Q: What does DFT (LDA) give for Hf2Pt6C (Fm-3m) (in the Hf2Rh6C lattice)?
A: The electronic density of states near the Fermi level (within about 0.2 eV) is 0.707 states/eV per atom.

Task: estimate the WC result for Ba6CaAu (I4/mmm).
Answer: electronic density of states near the Fermi level (within about 0.2 eV) 1.251 states/eV per atom

Task: estimate the TM result for Au3Cu (Pm-3m) (+2% biaxial strain in the (111) plane, other dimensions held) (remark: doubtful).
Answer: electronic density of states near the Fermi level (within about 0.2 eV) 0.333 states/eV per atom and average electron speed at the Fermi level 8.729 10⁵ m/s

Q: What does DFT-r2SCAN give for Y2SnC (P6_3/mmc)?
A: The electronic density of states near the Fermi level (within about 0.2 eV) is 0.302 states/eV per atom.

Q: What does DFT (LDA) give for Ta3TiCN3 (Pm)?
A: The electronic density of states near the Fermi level (within about 0.2 eV) is 0.555 states/eV per atom.

Task: estimate the DFT-HSE06 result for VNb5Sn2 (P-4m2) (remark: doubtful: the cells may differ in a second way, such as a distortion that only some of them made, so their differences needn't come from the stated change).
Answer: electronic density of states near the Fermi level (within about 0.2 eV) 0.797 states/eV per atom

Q: What does DFT-PBEsol give for YMnCuP2 (I-4m2) (remark: not the ground state)?
A: The electronic density of states near the Fermi level (within about 0.2 eV) is 0.566 states/eV per atom, the spin polarisation near the Fermi level is -32.92 %, the largest local magnetic moment (spin contribution) is 1.556 μ_B, the MAE (positive for easy axis) is -0.007 meV per atom, the magnetocrystalline anisotropy constant K (K > 0 for an easy axis) is -0.083 MJ/m³ and the orbital magnetic moment of the most magnetic element is 0.034 μ_B.

Q: What does DFT-HSE06 give for YPd5Sb (P4/mmm)?
A: The electronic density of states near the Fermi level (within about 0.2 eV) is 0.216 states/eV per atom, the Hill shear modulus is 47.41 GPa, the Hill Young's modulus E_H is 127.1 GPa, the elastic stiffness coefficient c11 is 179.4 GPa, the elastic stiffness coefficient c12 is 102.8 GPa and the elastic stiffness coefficient c13 is 112.2 GPa.

Task: estimate the DFT (LDA) result for TaV2W3 (Amm2).
Answer: electronic density of states near the Fermi level (within about 0.2 eV) 0.831 states/eV per atom

Q: What does DFT-PBEsol give for γ-TiCu (P4/nmm) (+0.75% shear strain between [110] and [001])?
A: The electronic density of states near the Fermi level (within about 0.2 eV) is 0.603 states/eV per atom, the average electron speed at the Fermi level is 3.895 10⁵ m/s, the strain energy E_s is 0.235 meV per atom and the τ is 0.725 GPa.

Task: estimate the DFT (LDA) result for ScTiO (P4/nmm).
Answer: electronic density of states near the Fermi level (within about 0.2 eV) 0.778 states/eV per atom

Q: What does DFT (LDA) give for FeCo3Mn4 (Im-3m)?
A: The electronic density of states near the Fermi level (within about 0.2 eV) is 1.185 states/eV per atom, the spin polarisation near the Fermi level is 79.66 % and the largest local magnetic moment (spin contribution) is 2.466 μ_B.

Q: What does HSEsol give for a slab cut parallel to the (001) plane of Ni4Au2Sn7 (≈8-Å-thick layer with the outermost Sn substituted by In, indices in the ordered crystal's lattice basis)?
A: The electronic density of states near the Fermi level (within about 0.2 eV) is 0.461 states/eV per atom.

Q: What does DFT-PBEsol give for Al (P6/mmm)?
A: The electronic density of states near the Fermi level (within about 0.2 eV) is 0.442 states/eV per atom and the average electron speed at the Fermi level is 13.50 10⁵ m/s.

Task: estimate the HISS result for Ca2Ir4InGe3 (P-4m2) (-3.6% strain applied along the [001] axis).
Answer: electronic density of states near the Fermi level (within about 0.2 eV) 0.310 states/eV per atom, strain energy E_s 6.356 meV per atom and stress along the uniaxial loading direction (positive for tension) -3.571 GPa

Task: estimate the DFT-HSE06 result for Ba2IrAl (R3m).
Answer: electronic density of states near the Fermi level (within about 0.2 eV) 0.824 states/eV per atom and average electron speed at the Fermi level 2.941 10⁵ m/s

Q: What does DFT-r2SCAN give for LaGeAl (P6_3/mmc) (remark: doubtful)?
A: The electronic density of states near the Fermi level (within about 0.2 eV) is 0.272 states/eV per atom.

Q: What does DFT-r2SCAN give for CoSn2 (I4/mcm)?
A: The electronic density of states near the Fermi level (within about 0.2 eV) is 0.447 states/eV per atom.

Q: What does DFT-HSE06 give for AlSn3Cu2 (Fmm2) (-3.6% strain applied along the [010] axis) (remark: doubtful: this method may have relaxed the cell to another structure than the given one)?
A: The electronic density of states near the Fermi level (within about 0.2 eV) is 0.264 states/eV per atom and the stress along the uniaxial loading direction (positive for tension) is -2.547 GPa.

Q: What does TM give for Ca4Zn2N2BiSb (P4/mmm) ([001], [110] shear strain component = +1.5%)?
A: The electronic density of states near the Fermi level (within about 0.2 eV) is 0.098 states/eV per atom, the strain energy E_s is 0.864 meV per atom and the τ is 0.924 GPa.

Task: estimate the DFT-HSE06 result for NiAu2Si (I-4m2).
Answer: electronic density of states near the Fermi level (within about 0.2 eV) 0.369 states/eV per atom and average electron speed at the Fermi level 6.627 10⁵ m/s

Task: estimate the DFT-r2SCAN result for TiNbRu6 (P4/mmm).
Answer: electronic density of states near the Fermi level (within about 0.2 eV) 1.133 states/eV per atom

Task: estimate the DFT-HSE06 result for Zr2S (11-20) (P-3m1) (3.5 Å thick).
Answer: electronic density of states near the Fermi level (within about 0.2 eV) 1.067 states/eV per atom

Q: What does DFT-r2SCAN give for Zr4N (110) (Cmce) (8.4 Å thick)?
A: The electronic density of states near the Fermi level (within about 0.2 eV) is 1.033 states/eV per atom.